Calculated properties

With PET-OMAD-S (machine-learned potential), we obtain for AuLi3 (space group Fm-3m) a volume of the unit cell (16 atoms) of 239.9 Å³ and a volume per atom of 14.99 Å³.
With DFT (r2SCAN), we obtain for Sc2CSe (space group Fd-3m) a volume of the unit cell of 1044 Å³ and a number of atoms in the cell of 64.
Calculations on Heusler AlNi2Mn with hybrid DFT (HSE06) yield a unit-cell volume (Z = 4) of 199.9 Å³ and a volume per atom of 12.49 Å³.
Calculations on PdRh2Ti (space group P4/mmm) with DFT (r2SCAN) yield a unit cell volume (4 atoms) of 56.89 Å³.